Calculated properties

When ZnSeO3 [Pbca] is calculated with PBEsol, the formation energy from the elements is -1.13 eV atom⁻¹. In the lab, ZnSeO3 (phase not stated) shows a formation enthalpy of -155.9 kcal/mol (298 K).

When the (001) surface of Ca3LaHfTaO9 [P2_1/c] is calculated with r2SCAN, the surface energy σ is 1.27 J/m2.

We ran r2SCAN on LaNiCuAs2 [I-4m2] and found that its average volume per atom is 18.1 Å³/atom.

We ran SevenNet-l3i5 (machine-learned potential) on α-NiMoO4 [C2/m] (+2.4% biaxial strain in the (100) plane, other dimensions held) and found that its total energy per atom referenced to zero strain is 11.93 meV/atom and its mean in-plane stress (negative in compression) is 5.881 GPa.

When CaMg6Y [P-6m2] is calculated with PBEsol, the lowest optical phonon frequency at Γ (imaginary shown as negative) is 65.18 cm^-1, the ρab (phonon-limited, 300 K) is 23.75 μΩ·cm, the phonon-limited electrical resistivity ρc at 300 K is 27.89 μΩ·cm, the e-ph coupling constant is 0.334 and the electron mean free path at 300 K is 6.492 nm.

When the (110) surface of Ti3VCo4 [P4/mmm] (10.4 Å film) is calculated with r2SCAN (remark: doubtful), the net magnetic moment μ is 0.32 Bohr magnetons per atom.

When La3AlSe6 [Cmc21] is calculated with r²SCAN+rVV10 and r²SCAN, the largest squared electromechanical coupling factor for thickness-shear vibration is 0.1 %, the largest effective e31 of a substrate-clamped film is 0.13 C/m² and the (e31,f²/ε)_max is 0.14 GPa.

When MoCo2 [Cmcm] is calculated with r2SCAN, the Mo 4d projected DOS at the Fermi level (states/eV per Mo atom) is 0.36 and the Co 3d projected DOS at the Fermi level (states/eV per Co atom) is 0.55.

We ran r2SCAN on LaNiRh [Imma] and found that its shear modulus G is 32.5 GPa, its Young's modulus is 89.9 GPa, its Poisson ratio is 0.38, its mass per unit volume is 9.56 g cm⁻³, its inverse volume compressibility is 128 GPa and its universal anisotropy index A^U is 0.60.

When Ti3AlN(110)/Ga7Te10(01-12) is calculated with r²SCAN+rVV10 (remark: this method failed a lab check: work of separation), the work of separation per unit area is 3.02 J/m2.

When holes in BaSr3Bi2O [I4mm] is calculated with HSE06 + spin-orbit coupling, the 900 K Seebeck coefficient when doped to 1e+18 carriers per cubic centimeter is 376 uV/K, the 900 K Seebeck coefficient when doped to 1e+19 carriers per cubic centimeter is 312 uV/K and the 900 K Seebeck coefficient when doped to 1e+20 carriers per cubic centimeter is 136 uV/K.

We ran r2SCAN on Ni3GaAl2 [P4/mmm] and found that its absolute value of eQV_zz/h at the aluminum nucleus is 0.725 MHz and its maximum aluminum nuclear quadrupole resonance (NQR) frequency is 0.217 MHz.

We ran r2SCAN on V3Mn4Ge [Pmmm] and found that its DOS(EF) is 0.31 per eV per atom.

We ran r2SCAN on Ni3Rh3Ga2 [Pmmm] and found that its number of electrons in occupied 4p states per Ga atom is 2.3 and its mean energy of the filled gallium 4p states measured from the Fermi level is -4.24 eV.

We ran HSE06 on RbNaPaS3 [P2_1/m] and found that its calculated direct band gap is 2.01 eV.

When La3NiIn11 [P4/mmm] is calculated with r2SCAN, the optical dielectric constant (real part, 633 nm) is -16 and the imaginary permittivity ε″ at 633 nm is 26.